Calculated properties

Q: What does HSE06 give for Sn2ZnK2Se6 [No. 130]?
A: The calculated VBM–CBM gap is 2.48 eV.
Experimentally, Sn2ZnK2Se6 (tetragonal) has a band gap of 1.71 eV.